According to r2SCAN, CrMnCoGa (F-43m) has a net magnetic moment of 1.11 μB/formula unit. According to r2SCAN, the tungsten osmium aluminum silicide WOsAl2Si2 (P4/mmm) has a net magnetic moment of 0.00 μB/formula unit. According to r2SCAN+U, the calcium iron fluoride CaFeF5 (P2_1/c) has a net magnetic moment of 0.00 μB/formula unit. At the r2SCAN level, the Mn-Co-Pb compound MnCo2Pb3 (Cmmm) (remark: another spin order may be lower) shows a net magnetic moment of 7.29 μB/formula unit. At the PBEsol level, the Mg-Pd-Ag compound Mg2PdAg (Fm-3m) shows a net magnetic moment of 0.00 μB/formula unit. At the r2SCAN level, the Y-Zr-Pb compound YZrPb (P4/nmm) shows a net magnetic moment of 0.00 μB/formula unit. According to HSE06, the yttrium indium nitride Y3InN2 (P6_3/mmc) has a net magnetic moment of 0.00 μB/formula unit. At the r2SCAN level, calcium fluoroberyllate (CaBeF4) (I4_1/a) shows a net magnetic moment of 0.00 μB/formula unit. At the r2SCAN level, the rubidium magnesium gold selenide RbMgAuSe2 (Cmme) shows a net magnetic moment of 0.00 μB/formula unit. At the r2SCAN level, CaGeO2(O2) (P2/c) shows a net magnetic moment of 0.00 μB/formula unit. At the PBEsol level, rock-salt lanthanum bismuthide shows a net magnetic moment of 0.00 μB/formula unit. According to r2SCAN, the Mg-Mo-Pd compound MgMoPd6 (P4/mmm) has a net magnetic moment of 0.00 μB/formula unit.